{"compound": "Hg3B2O6", "space_group": "R-3c", "method": "r2SCAN+rVV10", "electron effective mass [m_e]": 1.30}
{"compound": "GeN", "space_group": "Pnnm", "method": "DFT-r2SCAN", "formation energy [eV/atom]": -0.04}
{"compound": "Hf3Fe2Ru", "space_group": "P4/mmm", "method": "DFT-r2SCAN", "permittivity at 633 nm (ε1)": 9.3, "permittivity at 633 nm (ε2)": 19}
{"compound": "TaCl4", "space_group": "C2/m", "method": "r2SCAN+rVV10", "formation energy [eV/atom]": -1.63, "experiment": "formation enthalpy -705 kJ/mol, or -1.461 eV/atom (monoclinic, 298 K)"}
{"compound": "C10H10CuN4O6", "space_group": "P21/c", "method": "DFT-HSE06", "sizes of the largest moments within atomic spheres (Cu) [μB]": 0.75}
{"compound": "Ba2Te2S5", "space_group": "P-1", "method": "r2SCAN+rVV10 shifted to the HSE06 gap", "onset of direct absorption at 10 per μm [eV]": 1.45, "direct absorption at 589 nm [per μm]": 25, "efficiency of an ideal solar cell 0.5 μm thick by direct absorption [%]": 26.8}
{"compound": "AlKAs2O7", "space_group": "P-1", "system": "electrons as charge carriers", "method": "r2SCAN with spin–orbit coupling", "Seebeck coefficient at 900 K (doping 1e+18 per cm³) [μV/K]": -551, "Seebeck coefficient at 900 K (doping 1e+19 per cm³) [μV/K]": -354, "Seebeck coefficient at 900 K (doping 1e+20 per cm³) [μV/K]": -170}
{"compound": "SnIn2Se", "space_group": "I-42d", "method": "r2SCAN+rVV10", "remark": "may be too low, without LO-TO splitting", "highest phonon frequency [cm-1]": 198}
{"compound": "Ca2CoTeO6", "space_group": "P21/c", "system": "at 300 K", "method": "r2SCAN+U", "frequency below which heat is carried (50%) [cm-1]": 79, "frequency below which heat is carried (90%) [cm-1]": 193}
{"compound": "VBaRbF6", "space_group": "P3m1", "method": "r2SCAN+U shifted to the HSE06 gap", "refractive index at long wavelengths": 1.55, "electronic permittivity": 2.40, "refractive index at 589 nm": 1.56, "birefringence at long wavelengths": 0.022, "birefringence at 589 nm": 0.023, "Abbe number": 81}
{"compound": "YSr3O", "space_group": "Pm-3m", "method": "DFT-HSE06", "Poisson's ratio (Hill average)": 0.324}
{"compound": "Fe2BaO4", "space_group": "P63", "method": "DFT-r2SCAN", "density [g/cm³]": 4.66, "energy above competing phases [meV/atom]": 13, "cohesive energy [eV/atom]": 5.41, "experiment": "Fe2BaO4 (hexagonal, P63/mmc): density 4.78 g/cm³ (298 K, X-ray)"}
{"compound": "MnCu3", "space_group": "P63/mmc", "method": "DFT-r2SCAN", "density [g/cm³]": 8.26, "energy above competing phases [meV/atom]": 35, "cohesive energy [eV/atom]": 3.74, "states at Fermi level [per eV per atom]": 0.40}
{"compound": "Ga3Zn3Ti2", "space_group": "Pmmm", "method": "DFT-r2SCAN", "shear modulus [GPa]": 80.2, "Young's modulus [GPa]": 196, "Poisson ratio": 0.22, "density [g/cm³]": 7.06, "hydrostatic bulk modulus [GPa]": 118, "universal anisotropy index": 0.01}
{"compound": "In2Ge2O7", "space_group": "Fd-3m", "method": "DFT-r2SCAN", "bulk modulus [GPa]": 229}
{"compound": "YbSrH2Cl2", "space_group": "P4mm", "method": "DFT-r2SCAN", "electrons per atom (filled shells, Yb 5d)": 1.2, "band centre from the valence band top (filled shells, Yb 5d) [eV]": -5.43, "electrons per atom (filled shells, Yb 4f)": 13.9, "band centre from the valence band top (filled shells, Yb 4f) [eV]": -0.05, "electrons per atom (filled shells, H 1s)": 1.4, "band centre from the valence band top (filled shells, H 1s) [eV]": -4.61}